We ran r2SCAN+rVV10 on KAm2Cl8 (No. 2) and found that its site-projected magnetic moment of Am is 5.39 μB.

We ran r2SCAN+rVV10 with HSE06 band edges on a P vacancy in SrPTe3 (No. 14) (in the growth that favours it most) and found that its formation energy with the Fermi level at midgap is 1.17 eV.

When the CuPd(110)/TiO2-ended SrTiO3(001) interface is calculated with r2SCAN+rVV10 with HSE06 band edges, the n-type barrier height is 0.57 eV.

When CsAgSe (No. 63) is calculated with r2SCAN+rVV10, the NN Ag–Se separation is 2.48 angstrom and the NN Cs–Se separation is 3.56 angstrom.

When Na2GeAs2 (No. 72) is calculated with r2SCAN + spin-orbit coupling, the VB spin splitting is 0.00 meV, the α (VB spin splitting) is 0.00 eV Å, the spin-orbit-induced spin splitting in the conduction band is 0.00 meV and the CB spin-splitting coefficient α is 0.00 eV Å.

When NbCrMnGa (No. 216) is calculated with r²SCAN, the g(EF) is 0.025 per eV per atom.

When TiMn (No. 221) is calculated with r²SCAN, the Ti 3d partial density of states at the Fermi level per eV per Ti atom is 0.62 and the Mn 3d partial density of states at the Fermi level per eV per Mn atom is 0.84.

When Ag2CuPS4 (No. 82) is calculated with HSE, the theoretical electronic band gap is 2.34 eV.

When V3CrMn4 (No. 123) is calculated with r²SCAN, the V 3d partial density of states at the Fermi level per eV per V atom is 0.49, the Cr 3d partial density of states at the Fermi level per eV per Cr atom is 0.37 and the Mn 3d partial density of states at the Fermi level per eV per Mn atom is 0.26.

We ran r²SCAN on Y3GaS6 (No. 36) and found that its ion-clamped dielectric constant is 5.94, its ε_ion is 6.82, its real part of the refractive index is 2.44, its double refraction is 0.061, its reflectance in the transparent region below the gap is 0.175 and its electronic polarisability is 34.0 Å³ per formula unit.

When SrCa2Ga6 (No. 191) is calculated with r²SCAN, the electric field gradient Vzz at Sr is -0.63 ×10²¹ V/m², the EFG asymmetry (Sr) is 0.00, the abs(CQ) for Sr is 4.68 MHz, the highest Sr NQR frequency is 0.780 MHz, the electric field gradient Vzz at Ca is -0.01 ×10²¹ V/m² and the electric field gradient Vzz at Ga is 4.74 ×10²¹ V/m².

When non-crystalline Si0.5N0.5 (2.854 g/cm3) is calculated with r2SCAN+rVV10 (remark: a learned potential made the glass; this method failed its lab check; its conductivities tend to be low), the Allen–Feldman κ at 100 K is 0.492 W m-1 K-1, the Allen–Feldman κ at 150 K is 0.780 W m-1 K-1, the Allen–Feldman κ at 200 K is 0.994 W m-1 K-1, the Allen–Feldman κ at 250 K is 1.15 W m-1 K-1, the Allen–Feldman κ at 400 K is 1.40 W m-1 K-1 and the Allen–Feldman κ at 500 K is 1.48 W m-1 K-1.